Computed values

Compound	Symmetry	Method	Density [g/cm³]	Energy above competing phases [meV/atom]	Cohesive energy [eV/atom]
AgSbSe	Pbca, #61	r2SCAN+rVV10	6.66	56	2.99